Calculated properties

Within r2SCAN+rVV10 with HSE06 band edges, WTe2 on PdS2 is found to have a conduction-band edge of the top layer above that of the bottom layer of 0.347 eV.
1L-SnS₂/1L-WSi₂N₄ was studied in r2SCAN+rVV10 with HSE06 band edges, where its conduction-band edge of the top layer above that of the bottom layer equals -1.97 eV.
Within r2SCAN+rVV10 with HSE06 band edges, 1L-PbO/1L-PtS₂ is found to have a conduction-band edge of the top layer above that of the bottom layer of 2.04 eV.
1L-MoS₂/1L-SnS₂ was studied in r2SCAN+rVV10 with HSE06 band edges, where its conduction-band edge of the top layer above that of the bottom layer equals 0.761 eV.